Simulation summary

Compound & Symmetry & Theory & Result \\
\hline
Au2Pd2Sn & Imma, No. 74 & DFT (r2SCAN) & unscreened Drude plasma frequency ħω_p 6.05 eV; minimum unscreened ħω_p over polarizations 5.39 eV; plasmonic figure of merit −ε′/ε″ at 633 nm 0.50; solar energy absorption of an opaque layer 33 %; T_lum (film thickness 10 nm) 33 %; width of the photon-energy range with hyperbolic dispersion 0.00 eV \\
La7Ni3 & P63mc & DFT (r2SCAN) & unscreened Drude plasma frequency ħω_p 1.86 eV; minimum unscreened ħω_p over polarizations 1.72 eV; ħω of the lowest plasmon 10.43 eV; plasmonic figure of merit −ε′/ε″ at 633 nm 0.43; solar energy absorption of an opaque layer 33 %; T_lum (film thickness 10 nm) 23 % \\